DFT results

With r2SCAN+rVV10, we obtain for Pnma PdSi(101) on P4/mbm Ta3B2(110) an ideal work of separation of 4.33 J/m2, a minimum distance across the interface d$_{min}$ of 2.69 Å and a contact potential difference Φ(PdSi) − Φ(Ta$_{3}$B$_{2}$) of -0.0911 eV.